{"compound": "ScZrC", "space_group": "P21/c", "method": "DFT-r2SCAN", "Sc 3d electron count per atom (filled states)": 1.7, "band center ε_3d − EF of occupied Sc states [eV]": -1.76, "Zr 4d electron count per atom (filled states)": 2.9, "band center ε_4d − EF of occupied Zr states [eV]": -2.10, "C 2p electron count per atom (filled states)": 3.4, "band center ε_2p − EF of occupied C states [eV]": -2.83}
{"compound": "F1 O4 P1 Zr1", "space_group": "C2/c", "system": "promethium dopant on a zirconium site", "method": "DFT-HSE06", "remark": "further charges may be stable; 4f levels left out", "E(0/-) - E_VBM [eV]": 0.93, "E_CBM - E(0/-) [eV]": 5.20}
{"compound": "CdI2-type nickel dioxide", "system": "copper interstitial", "method": "r²SCAN+rVV10 with HSE06 band edges", "remark": "further charges may be stable", "number of unpaired electrons per defect of charge +2": 1, "number of unpaired electrons per defect of charge +1": 0.00, "number of unpaired electrons per defect of charge 0": 1}
{"compound": "YVO4 (yttrium orthovanadate)", "space_group": "Cmcm", "system": "chlorine dopant on an oxygen site, at (0, 0.26, 0.06), Wyckoff 8f, defect E_form minimized over allowed chemical potentials", "method": "r²SCAN with HSE06 band edges", "remark": "further charges may be stable", "charge-state +1 formation energy (EF at the VB maximum) [eV]": -2.06, "charge-state 0 formation energy (EF at the VB maximum) [eV]": 1.32}